First-principles data

crystal; space group; method; cell volume (Z = 1) [Å³]; volume per atom [Å³]
Zr2NiPdAu2In2; P-4m2; DFT-r2SCAN; 144.4; 18.05